Computed values

- Fm-3m CsF(100) with a Fm-3m KF(100) overlayer: r2SCAN+rVV10 work of separation 0.213 J/m², shortest distance across 2.73 Å, interface dipole 0.516 eV
- B1 lithium hydride, Cu-for-Li substitution, optimal growth conditions for forming the defect: r2SCAN with HSE06 band edges formation energy with Fermi level in mid gap 1.35 eV
- Cu3Ga2(SeO3)6 [P2_1/c, No. 14]: r2SCAN shifted to the HSE06 gap refractive index at 589 nm (at 43° from c) 1.93, refractive index at 589 nm (along b) 1.95, refractive index at 589 nm (at 37° from a) 1.98
- BaTaNbS6 [P3, No. 143]: r2SCAN+rVV10 highest phonon frequency 406 cm-1, mean phonon frequency 200 cm-1, Debye temperature of the mean phonon frequency 383 K, widest phonon gap 35 cm-1, zero point energy 37.2 meV/atom, isochoric specific heat at 298 K 0.337 J/(g K)
- ordered BaPd2Sn0.5Ge1.5 [P-4m2, No. 115]: DFT-r2SCAN elastic constant (C11) 125 GPa, elastic constant (C12) 46.5 GPa, elastic constant (C13) 70.5 GPa, elastic constant (C33) 96.4 GPa, elastic constant (C44) 33.8 GPa, elastic constant (C66) 18.1 GPa
- ScRuSi2 [Pnma]: DFT-r2SCAN energy of formation -0.79 eV per atom
- ZrRhPtCu [Pmmm]: DFT-r2SCAN mean interband ε2 from 800 to 2500 nm 16
- BaZnTiSe4 [P4/nbm, No. 125]: DFT-r2SCAN volume 29.8 Å³ per atom
- PbSbF7 [P-1, No. 2], holes: r2SCAN with spin–orbit coupling (remark: The holes are so heavy that they may hop rather than move in bands, which the calculation assumes) highest power factor over relaxation time (300 K) 5.5 ×10¹⁰ W/(m K² s), highest power factor over relaxation time (600 K) 8.3 ×10¹⁰ W/(m K² s), highest power factor over relaxation time (900 K) 12 ×10¹⁰ W/(m K² s)
- Pt10CdIn [Cmmm, No. 65], m/n superlattice, m = 1, n = 1: DFT-PBEsol calculated band gap 0.00 eV
- C15H11NO4S [P-1, No. 2]: r2SCAN+rVV10 mean Bader basin volume (C) 10.4 Å³, mean Bader basin volume (H) 5.6 Å³, mean Bader basin volume (O) 16.7 Å³, mean Bader basin volume (N) 16.5 Å³, mean Bader basin volume (S) 5.5 Å³
- InB5N4As2 [Cm, No. 8], neutral missing B atom (site 3 of 5), supercell size: 36 atoms: DFT-r2SCAN (remark: doubtful: the result may have an error that comes from the set-up or the analysis) mean outward shift of the defect site's first shell of neighbours 0.308 Å
- Mn2CoSnC [C2/m, No. 12]: DFT-r2SCAN largest spin moment within a sphere 2.90 μB
- melt-quenched amorphous Si4N2O5, Na interstitial defect, site average, Fermi energy at the valence-band edge, relative to body-centred cubic sodium: DFT-r2SCAN (remark: the same calculation in HSE06 failed its lab check in oxides; a learned potential made the glass) formation energy (charge +1) -3.53 eV, formation energy (charge 0) -0.18 eV
- SrRhC2 [Amm2, No. 38]: DFT-r2SCAN nearest neighbours (C–C) 1.34 Å, nearest neighbours (Rh–C) 2.02 Å, nearest neighbours (Sr–C) 2.89 Å
- anatase TiO2 [I41/amd], -1% biaxial strain in the (001) plane: DFT-r2SCAN energy relative to the unstrained cell 2.312 meV/atom, mean in-plane stress, positive in tension -3.058 GPa